First-principles data

crystal & system & functional & E$_{form}$ [eV] \\
\hline
LuAG (lutetium aluminum garnet) & neutral Al vacancy (V$_{\mathrm{Al}}$), site 24d at 0.38 0 0.25, Al-rich & r2SCAN & 12.33 \\